Calculated properties

rutile-type calcium dichloride
functional: r2SCAN
density: 2.16 g/cm^3
formation energy with respect to competing phases: -251 meV atom⁻¹
cohesive energy Ec: 4.30 eV/atom
observed: CaCl2 (Pnnm): density 2.15 g/cm³ (given as specific gravity), cohesive energy 1217.4 kJ/mol (298 K, standard enthalpy of atomisation)

Pt2CuAl (space group No. 123)
functional: r2SCAN
platinum 5d density of states at the Fermi energy per eV per platinum atom: 0.16
copper 3d density of states at the Fermi energy per eV per copper atom: 0.076
aluminum 3p density of states at the Fermi energy per eV per aluminum atom: 0.14

SrWN3 (space group No. 1)
functional: r2SCAN
optical dielectric constant: 7.23
ionic part of the relative permittivity: 9.21
real part of the refractive index: 2.69
birefringence magnitude: 0.571
below-gap reflectance: 0.210
electronic polarizability αe: 11.6 Å³ per formula unit

Nb4Co5Bi5 (space group No. 82), at T = 300 K
functional: r2SCAN
100 × F_cubic/F_harmonic at classical thermal displacements: 12
percent of heat-carrying phonon scattering due to four-phonon processes: 3
percentage of lattice thermal conductivity from wave-like tunnelling: 2

RuInGa2 (space group No. 31), temperature: 300, bands: hse06, carriers: holes, doping: 19
functional: r²SCAN's bands fitted to HSE06's (with spin-orbit coupling)
bandgap of the input band structure (HSE06 with SOC): 0.69 eV

MoFeGa (space group No. 189)
functional: r2SCAN
largest sphere-integrated spin magnetisation: 2.36 μB

BaCrF4 (space group No. 12)
functional: HSE06
size of the largest magnetic moment inside any chromium atomic sphere: 3.05 μB

yttrium orthoscandate (space group No. 62)
functional: r2SCAN
density: 4.93 g/cm^3
formation energy with respect to competing phases: 15 meV atom⁻¹
cohesive energy Ec: 7.19 eV/atom
observed: density 4.931 g/cm³ (perovskite, from unit-cell volume)

Ca2MgO3 (space group No. 164), (11-20) surface, 8.1 Å thick layer
functional: rev-vdW-DF2
valence band maximum below the vacuum level: 4.09 eV

ZnSc6S4 (space group No. 63)
functional: r2SCAN
L* (CIELAB colour): 75
colour parameter a*: 6
b* coordinate in CIELAB colour space: 13
colour coordinate C* (CIELAB): 14

Co3Ni8 (space group C2/m), Zn substituting for Co (next to 4 Co and 8 Ni), 16.7% Zn
functional: LDA
density of states N(E) averaged over approximately EF ± 0.4 eV: 1.337 states/eV per atom
spin polarization ratio near the Fermi energy: -63.94 %
total spin magnetic moment of the cell: 17.45 μB
largest atomic spin magnetic moment: 1.630 μB

Co2Al5 (space group No. 194)
functional: r2SCAN
interband contribution to ε2 at 3 eV: 16
interband contribution to ε2 at 5 eV: 12